{"compound": "palladium", "method": "PBEsol", "cell volume (4 atoms) [Å³]": 58.34}
{"compound": "TaW2Ru", "space_group": "Pm", "method": "r²SCAN", "cell volume [Å³]": 63.23, "number of formula units Z": 1}
{"compound": "Zr5CN4", "space_group": "R-3m", "method": "PBEsol", "cell volume (hexagonal axes) [Å³]": 359.7, "number of formula units Z": 3}
{"compound": "CoTi3TaO10", "space_group": "P-1", "method": "r2SCAN+U", "cell volume [Å³]": 351.9, "number of formula units Z": 2}
{"compound": "BiSbTe3", "space_group": "P21/m", "method": "PET-OMat-S+D3(BJ) (machine-learned potential)", "cell volume (Z = 2) [Å³]": 328.7}
{"compound": "TiNi2Al3", "space_group": "P4/mmm", "method": "MACE-MPA-0 (machine-learned potential)", "cell volume [Å³]": 80.11, "number of formula units Z": 1, "volume per atom [Å³]": 13.35}
{"compound": "Pt2Ge", "space_group": "I4/mmm", "method": "BEEF-vdW", "cell volume (Z = 2) [Å³]": 104.1}
{"compound": "zircon-type titanium orthosilicate", "method": "rigid-ion Morse (force field)", "remark": "doubtful: it relaxed to a cell whose proportions differ from the given one's by over 8%", "cell volume [Å³]": 245.3, "number of formula units Z": 4}
{"compound": "Sr3Bi2O8", "space_group": "R-3m", "method": "HSE06", "cell volume (hexagonal axes, 39 atoms) [Å³]": 663.6, "volume per atom [Å³]": 17.02}
{"compound": "GaCrVO4Cl", "space_group": "C2/m", "method": "r2SCAN+U", "cell volume [Å³]": 392.3, "number of formula units Z": 4}
{"compound": "V3B2", "space_group": "P4/mbm", "method": "PET-OMat-S (machine-learned potential)", "cell volume [Å³]": 98.96, "number of formula units Z": 2, "volume per atom [Å³]": 9.896}
{"compound": "B2 ScAl", "space_group": "Pm-3m", "method": "SevenNet-l3i5 (machine-learned potential)", "cell volume [Å³]": 38.63, "number of formula units Z": 1}
{"compound": "YScInN3", "space_group": "I4mm", "method": "PET-OMAD-S (machine-learned potential)", "cell volume [Å³]": 152.8, "number of formula units Z": 2}
{"compound": "InAlN2", "space_group": "Pmc2_1", "method": "SevenNet-0 (machine-learned potential)", "cell volume [Å³]": 104.9, "number of formula units Z": 2}
{"compound": "TiTa2W3", "space_group": "P2/m", "method": "PET-OMAD-S (machine-learned potential)", "cell volume (Z = 1) [Å³]": 97.44}
{"compound": "Pt2CoNi4Al7", "space_group": "Pm", "method": "BEEF-vdW", "cell volume [Å³]": 180.6, "number of formula units Z": 1, "volume per atom [Å³]": 12.90}